{"compound": "Hg2Zn2SeTe3", "space_group": "P3m1", "method": "SevenNet-0+D3(BJ) (machine-learned potential)", "volume [Å³ per atom]": 30.1}